{"formula": "MnP3O9", "sg": "No. 9", "xc": "r2SCAN+U", "electron m* at 3° relative to the a axis [m0]": 8.8, "electron effective mass along b [m0]": 29, "electron effective mass in a direction tilted 3 degrees from the perpendicular to the ab plane [m0]": 42}
{"formula": "HfS3", "sg": "No. 11", "xc": "r2SCAN+rVV10", "root-mean-square displacement of Hf along one axis at 298 K [angstrom]": 0.077, "root-mean-square displacement of S along one axis at 298 K [angstrom]": 0.094}